Calculated properties

crystal  space group  method  remark  result
HfTiSi  P4/nmm  DFT-PBEsol  -  conventional cell volume 100.4 Å³; number of atoms in the cell 6
K2ZnO2  Ibam  r²SCAN+rVV10  -  unit cell volume 327.8 Å³; number of formula units Z 4
La2O2(SO4)  C2/c  B3LYP  -  conventional cell volume 510.8 Å³; number of atoms in the cell 36
zinc-blende InSb  -  DFT (LDA)  -  unit cell volume 268.0 Å³; number of atoms in the cell 8
FeIr2Mg3  P4/mmm  hybrid DFT (HSE06)  not the ground state  volume of the conventional unit cell (6 atoms) 91.94 Å³
RuWCN  P6_3mc  MACE-MPA-0 (machine-learned potential)  -  unit-cell volume (8 atoms) 81.16 Å³; volume per atom 10.14 Å³
Mg3V2O8  R-3m  r²SCAN+rVV10  -  cell volume V (hexagonal axes, Z = 3) 422.9 Å³
ScGaGe  P63/mmc  DFT (r2SCAN)  -  volume of the conventional unit cell (6 atoms) 107.1 Å³
RhCo5Ni  Cm  DFT-PBEsol  -  unit-cell volume (Z = 2) 154.1 Å³; volume per atom 11.01 Å³
In2SiO3  C2/m  DFT (r2SCAN)  -  conventional cell volume 969.6 Å³; number of formula units Z 8; volume per atom 20.20 Å³
K3BAs2  C2/c  MACE-MPA-0 (machine-learned potential)  -  volume of the conventional unit cell (Z = 4) 745.0 Å³
KScRu2O6  P4/mmm  AM05  -  cell volume V 113.4 Å³; number of atoms in the cell 10
TlGaS2  I222  DFT (r2SCAN)  -  conventional cell volume (16 atoms) 386.3 Å³; volume per atom 24.15 Å³
Te2O3F2  P-1  r²SCAN+D4  -  unit cell volume (14 atoms) 202.1 Å³; volume per atom 14.44 Å³
PtFe  Pm-3m  SevenNet-l3i5 (machine-learned potential)  not the ground state  cell volume (Z = 1) 28.77 Å³; volume per atom 14.38 Å³
MgFe4Ge6  I-42m  DFT (r2SCAN)  -  volume of the unit cell (22 atoms) 335.5 Å³
FeNi5  P4/mmm  DFT-PBEsol  -  cell volume 63.03 Å³; number of formula units Z 1
ZrPt2NiGe4  Pm  DFT (r2SCAN)  -  cell volume 135.9 Å³; number of atoms in the cell 8; volume per atom 16.99 Å³
NbMn2  P63/mmc  SevenNet-0 (machine-learned potential)  -  volume of the conventional unit cell 159.0 Å³; number of formula units Z 4
CuO4I  I-42m  PBE+D3(BJ)  -  unit cell volume (Z = 2) 169.8 Å³; volume per atom 14.15 Å³
V5S9  C2/m  DFT (r2SCAN)  -  unit-cell volume (56 atoms) 1007 Å³; volume per atom 17.98 Å³
alpha-cristobalite GeO2  P41212  DFT-PBE  -  conventional cell volume (12 atoms) 189.4 Å³; volume per atom 15.78 Å³
TiNbCo2Cu  Ama2  GAM  -  unit cell volume (Z = 8) 553.1 Å³; volume per atom 13.83 Å³
Ca6AlCr3Si6O24  C2/c  r²SCAN+U  -  cell volume V (160 atoms) 1714 Å³
3R-CuInO2  -  r²SCAN+rVV10  -  cell volume (hexagonal axes, Z = 3) 162.4 Å³; volume per atom 13.53 Å³
tetragonal Pt3Al  P4/mbm  DFT-PBEsol  -  conventional cell volume (Z = 4) 232.8 Å³
Tm2Ta3Si4  P2_1/c  DFT (r2SCAN)  -  cell volume 312.5 Å³; number of formula units Z 2; volume per atom 17.36 Å³
LiMnSc3HfTe8  R3m  DFT (r2SCAN)  -  volume of the conventional unit cell (hexagonal axes, 42 atoms) 1295 Å³
Ca2TaSnO6  P4/mmm  DFT-PBEsol  -  volume of the conventional unit cell 130.7 Å³; number of formula units Z 1
In5BN6  P31m  GFN1-xTB (tight binding)  -  unit cell volume 180.0 Å³; number of formula units Z 1
SrLaPdIn  F-43m  DFT (r2SCAN)  -  unit cell volume (Z = 4) 455.8 Å³
CaCu3Si2Ge2O12  C2/m  hybrid DFT (HSE06)  -  unit-cell volume (40 atoms) 353.6 Å³; volume per atom 8.840 Å³